| Crystal | Symmetry | System | Method | OH adsorption energy from a machine learning potential (structure relaxed with that potential, not DFT) [eV] |
|---|---|---|---|---|
| Y3BiTe2 | Immm | (103) surface | learned potential, on a structure that it relaxed and DFT didn't | -1.67 |